With r²SCAN, we obtain for CaLa2Pt4Ge3 (P-4m2, No. 115) a formation energy relative to the convex hull of 113 meV atom⁻¹, an energy of cohesion of 5.43 eV/atom, a total DOS at the Fermi energy of 0.54 per eV per atom, a band-structure Sommerfeld coefficient γ_band of 12.6 mJ/(mol K²), a mass per unit volume of 10.53 g/cm3 and a DFT+SOC formation energy of -0.972 eV/atom.

Calculations on CoPt (Cm, No. 8) with r²SCAN yield a formation energy relative to the convex hull of 49 meV atom⁻¹, an energy of cohesion of 5.29 eV/atom, a total DOS at the Fermi energy of 0.71 per eV per atom, a band-structure Sommerfeld coefficient γ_band of 3.34 mJ/(mol K²), a mass per unit volume of 15.83 g/cm3 and a DFT+SOC formation energy of -0.078 eV/atom. When CoPt (P4/mmm) is measured, the density is 15.5 g/cm³ and the formation enthalpy is -0.139 eV/atom (ordered).

Calculations on Tl2HgSbS4 (C2, No. 5) with r2SCAN+rVV10 yield a formation energy relative to the convex hull of 77 meV atom⁻¹, an energy of cohesion of 2.85 eV/atom, a total DOS at the Fermi energy of 0.31 per eV per atom, a band-structure Sommerfeld coefficient γ_band of 5.76 mJ/(mol K²), a mass per unit volume of 7.08 g/cm3 and a DFT+SOC formation energy of -0.249 eV/atom.

With r²SCAN, we obtain for EuOsO4 (P-1, No. 2) a formation energy relative to the convex hull of 0.0 meV atom⁻¹, an energy of cohesion of 5.67 eV/atom, a total DOS at the Fermi energy of 0.46 per eV per atom, a band-structure Sommerfeld coefficient γ_band of 6.54 mJ/(mol K²) and a mass per unit volume of 8.85 g/cm3.

Calculations on Ti2VCo3 (P4/mmm, No. 123) with r²SCAN yield a formation energy relative to the convex hull of 4 meV atom⁻¹, an energy of cohesion of 5.02 eV/atom, a total DOS at the Fermi energy of 0.44 per eV per atom, a band-structure Sommerfeld coefficient γ_band of 6.24 mJ/(mol K²) and a mass per unit volume of 6.94 g/cm3.

With r²SCAN, we obtain for ThMn12-type ZrFe12 (I4/mmm, No. 139) a formation energy relative to the convex hull of 51 meV atom⁻¹, an energy of cohesion of 4.74 eV/atom, a total DOS at the Fermi energy of 0.54 per eV per atom, a band-structure Sommerfeld coefficient γ_band of 16.6 mJ/(mol K²) and a mass per unit volume of 7.61 g/cm3.

With r²SCAN, we obtain for ZrNb5C6 (C2/m, No. 12) a formation energy relative to the convex hull of 9 meV atom⁻¹, an energy of cohesion of 7.66 eV/atom, a total DOS at the Fermi energy of 0.34 per eV per atom, a band-structure Sommerfeld coefficient γ_band of 9.6 mJ/(mol K²) and a mass per unit volume of 7.55 g/cm3.

Calculations on Hf3Si (Pm-3n, No. 223) with r²SCAN yield a formation energy relative to the convex hull of 352 meV atom⁻¹, an energy of cohesion of 6.18 eV/atom, a total DOS at the Fermi energy of 1.09 per eV per atom, a band-structure Sommerfeld coefficient γ_band of 10.28 mJ/(mol K²), a mass per unit volume of 12.07 g/cm3 and a DFT+SOC formation energy of -0.241 eV/atom.

With r²SCAN, we obtain for LaMg2As2 (P-3m1, No. 164) a formation energy relative to the convex hull of 10 meV atom⁻¹, an energy of cohesion of 3.74 eV/atom, a total DOS at the Fermi energy of 0.35 per eV per atom, a band-structure Sommerfeld coefficient γ_band of 4.10 mJ/(mol K²) and a mass per unit volume of 4.65 g/cm3.

Calculations on Cu3ZnNi4O12 (Im-3, No. 204) with r2SCAN+U yield a formation energy relative to the convex hull of 121 meV atom⁻¹, a total DOS at the Fermi energy of 0.19 per eV per atom, a band-structure Sommerfeld coefficient γ_band of 8.8 mJ/(mol K²) and a mass per unit volume of 6.30 g/cm3.

With r²SCAN, we obtain for ZrTa2Mn9 (R-3m, No. 166) a formation energy relative to the convex hull of 66 meV atom⁻¹, an energy of cohesion of 4.24 eV/atom, a total DOS at the Fermi energy of 0.60 per eV per atom, a band-structure Sommerfeld coefficient γ_band of 17.0 mJ/(mol K²), a mass per unit volume of 8.95 g/cm3 and a DFT+SOC formation energy of -0.023 eV/atom.

Calculations on Ti3P (P42/n) with r²SCAN yield a formation energy relative to the convex hull of 0.0 meV atom⁻¹, an energy of cohesion of 5.29 eV/atom, a total DOS at the Fermi energy of 0.61 per eV per atom, a band-structure Sommerfeld coefficient γ_band of 5.76 mJ/(mol K²) and a mass per unit volume of 4.72 g/cm3. In the lab, Ti3P (P42/n) shows a density of 4.64 g/cm³ (X-ray).

With r2SCAN+rVV10, we obtain for Rb2Cu2CrTe4 (C2/m, No. 12) a formation energy relative to the convex hull of 2 meV atom⁻¹, an energy of cohesion of 3.26 eV/atom, a total DOS at the Fermi energy of 0.28 per eV per atom, a band-structure Sommerfeld coefficient γ_band of 5.94 mJ/(mol K²), a mass per unit volume of 5.67 g/cm3 and a DFT+SOC formation energy of -0.627 eV/atom.

Calculations on Na4MnSc3Te8 (R-3m, No. 166) with r2SCAN+rVV10 yield a formation energy relative to the convex hull of 20 meV atom⁻¹, an energy of cohesion of 3.76 eV/atom, a total DOS at the Fermi energy of 0.22 per eV per atom, a band-structure Sommerfeld coefficient γ_band of 8.3 mJ/(mol K²), a mass per unit volume of 4.82 g/cm3 and a DFT+SOC formation energy of -1.216 eV/atom.

With r²SCAN, we obtain for CaYZn2 (Fm-3m, No. 225) a formation energy relative to the convex hull of 29 meV atom⁻¹, an energy of cohesion of 2.60 eV/atom, a total DOS at the Fermi energy of 0.59 per eV per atom, a band-structure Sommerfeld coefficient γ_band of 5.56 mJ/(mol K²) and a mass per unit volume of 4.66 g/cm3.

Calculations on Ca3ZnAl3Sn2 (P-62m, No. 189) with r²SCAN yield a formation energy relative to the convex hull of 50 meV atom⁻¹, an energy of cohesion of 3.24 eV/atom, a total DOS at the Fermi energy of 0.35 per eV per atom, a band-structure Sommerfeld coefficient γ_band of 7.29 mJ/(mol K²), a mass per unit volume of 4.00 g/cm3 and a DFT+SOC formation energy of -0.458 eV/atom.

With r²SCAN, we obtain for VRh4CuGa2 (P4/mmm, No. 123) a formation energy relative to the convex hull of 0.0 meV atom⁻¹, an energy of cohesion of 5.06 eV/atom, a total DOS at the Fermi energy of 0.37 per eV per atom, a band-structure Sommerfeld coefficient γ_band of 6.96 mJ/(mol K²) and a mass per unit volume of 10.38 g/cm3.

With r²SCAN, we obtain for Ru4Ir3 (P6_3/m, No. 176) a formation energy relative to the convex hull of 15 meV atom⁻¹, an energy of cohesion of 6.69 eV/atom, a total DOS at the Fermi energy of 0.76 per eV per atom, a band-structure Sommerfeld coefficient γ_band of 12.53 mJ/(mol K²), a mass per unit volume of 16.87 g/cm3 and a DFT+SOC formation energy of -0.043 eV/atom.

Calculations on La2ZnTe (Cmcm) with r2SCAN+rVV10 yield a formation energy relative to the convex hull of 68 meV atom⁻¹, an energy of cohesion of 4.17 eV/atom, a total DOS at the Fermi energy of 0.65 per eV per atom, a band-structure Sommerfeld coefficient γ_band of 6.16 mJ/(mol K²), a mass per unit volume of 6.28 g/cm3 and a DFT+SOC formation energy of -1.011 eV/atom.

Calculations on Au8In2Al (Immm) with r²SCAN yield a formation energy relative to the convex hull of 18 meV atom⁻¹, an energy of cohesion of 3.43 eV/atom, a total DOS at the Fermi energy of 0.27 per eV per atom, a band-structure Sommerfeld coefficient γ_band of 7.0 mJ/(mol K²), a mass per unit volume of 14.89 g/cm3 and a DFT+SOC formation energy of -0.184 eV/atom.

With r²SCAN, we obtain for Sr2Pd3In5 (Cmc2_1, No. 36) a formation energy relative to the convex hull of 45 meV atom⁻¹, an energy of cohesion of 3.42 eV/atom, a total DOS at the Fermi energy of 0.48 per eV per atom, a band-structure Sommerfeld coefficient γ_band of 11.3 mJ/(mol K²) and a mass per unit volume of 7.61 g/cm3.

Calculations on Y2Ir3Si5 (Ibam, No. 72) with r²SCAN yield a formation energy relative to the convex hull of 0.0 meV atom⁻¹, an energy of cohesion of 6.34 eV/atom, a total DOS at the Fermi energy of 0.33 per eV per atom, a band-structure Sommerfeld coefficient γ_band of 7.8 mJ/(mol K²), a mass per unit volume of 9.00 g/cm3 and a DFT+SOC formation energy of -1.040 eV/atom.

Calculations on Ru2Br5Cl (Amm2, No. 38) with r2SCAN+rVV10 yield a formation energy relative to the convex hull of 3 meV atom⁻¹, an energy of cohesion of 3.24 eV/atom, a total DOS at the Fermi energy of 0.23 per eV per atom, a band-structure Sommerfeld coefficient γ_band of 4.40 mJ/(mol K²) and a mass per unit volume of 5.13 g/cm3.

Calculations on RhPt (I41/amd) with r²SCAN yield a formation energy relative to the convex hull of 0.0 meV atom⁻¹, an energy of cohesion of 5.59 eV/atom, a total DOS at the Fermi energy of 1.57 per eV per atom, a band-structure Sommerfeld coefficient γ_band of 7.40 mJ/(mol K²), a mass per unit volume of 17.07 g/cm3 and a DFT+SOC formation energy of -0.036 eV/atom.